DFT results

Formula & Space group & Theory & Mean interband ε″ (800–2500 nm) \\
\hline
AlAuPd4 & Cmmm, #65 & r2SCAN & 37 \\